First-principles data

| compound | symmetry | system | method | result |
|---|---|---|---|---|
| Sr3NF3 | Pm-3m | (210) surface, ending in SrN (out of Sr2NF) over SrF (out of SrF2) and Sr2NF, from the bulk band edges | HSE06 | surface electron affinity 0.2 eV |
| C26H36Cd2N2S6 | P-1 | (-111) surface, ending in H (out of HS) over H, C (out of CH), half a plane of H, H (out of CH), H2S, C, S (out of HS) and CdNH2, from the bulk band edges | r²SCAN+rVV10 | surface electron affinity 1.9 eV |
| ferroelectric potassium dihydrogen phosphate(110) surface | - | terminated by H over HO$_2$, from the bulk band edges | r2SCAN | surface electron affinity 0.8 eV |
| Ba3NF3 | P21/m | (001) surface, ending in Ba over F, from the bulk band edges | r2SCAN | surface electron affinity 1.0 eV |
| ordered Mg$_{0.75}$Zn$_{0.25}$Te(210) surface | P$\bar{4}$3m | terminated by a half layer of MgZn over Te, from the bulk band edges | r²SCAN+rVV10 | surface electron affinity 3.7 eV |
| RbVO$_2$(SeO$_4$)·3H$_2$O(10$\bar{1}$) surface | P2$_1$ | terminated by a half layer of Rb$_2$O$_2$ over H, from the bulk band edges | HSE06 | surface electron affinity 3.3 eV |
| Pb$_2$CaO$_2$Cl$_2$ | - | free-standing 2D crystal | PBEsol | electron affinity 3.0 eV |
| ZnNi4O5 | Immm | (011) surface, ending in half a plane of Zn over O, from the bulk band edges | HSE06 | surface electron affinity 1.6 eV |